DFT results

r2SCAN+rVV10 run on Bi₄Cd₂Mg₃Ca (space group P2/m) finished: volume of the unit cell = 288.8 Å³, number of formula units Z = 1, volume per atom = 28.88 Å³
r2SCAN+U run on PdMnRb₂F₆ (space group Fm3̄m) finished: volume of the unit cell = 619.6 Å³, number of atoms in the cell = 40
DFT-r2SCAN run on HfScBeLuO₆ (space group P2₁) finished: volume of the unit cell = 229.4 Å³, number of atoms in the cell = 20, volume per atom = 11.47 Å³
r2SCAN+rVV10 run on rock salt YbSe finished: volume of the unit cell (8 atoms) = 193.4 Å³
DFT-r2SCAN run on TaB2 (space group I41/amd) finished: volume of the unit cell (Z = 4) = 109.2 Å³
DFT-HSE06 run on AlFe₈Li₁₆B₇O₃₂ (space group C2) finished: volume of the unit cell (Z = 2) = 1222 Å³
DFT-r2SCAN run on Li2CaSiSe4 (space group I-4) finished: volume of the unit cell (Z = 2) = 417.9 Å³
r2SCAN+rVV10 run on wurtzite ZnTe (space group P6₃mc) finished: volume of the unit cell (Z = 2) = 112.5 Å³, volume per atom = 28.13 Å³
DFT-HSE06 run on V₅CuO₁₂ (space group C2) finished: volume of the unit cell = 487.1 Å³, number of formula units Z = 2
DFT-r2SCAN run on Mn₄Na₃Te₆ (space group C2/m) finished: volume of the unit cell = 788.8 Å³, number of formula units Z = 2
PET-MAD-S 1.6 (machine-learned potential) run on AlGaN₂ (space group P4/mmm) finished: volume of the unit cell (4 atoms) = 35.25 Å³, volume per atom = 8.812 Å³
PBE+D3(BJ) run on Bi₂Te₃ (space group C2/m) finished: volume of the unit cell = 340.7 Å³, number of atoms in the cell = 10
DFT-r2SCAN run on Ag₂Ba₈As (space group Cm) finished: volume of the unit cell (22 atoms) = 1085 Å³
DFT-r2SCAN run on wurtzite CdSe (space group P63mc) finished: volume of the unit cell = 116.0 Å³, number of atoms in the cell = 4
rev-vdW-DF2 run on rock salt CdO finished: volume of the unit cell (Z = 4) = 106.7 Å³, volume per atom = 13.34 Å³
r2SCAN+U run on MgMnTc2O6 (space group R3) finished: volume of the unit cell (hexagonal axes) = 330.3 Å³, number of atoms in the cell = 30, volume per atom = 11.01 Å³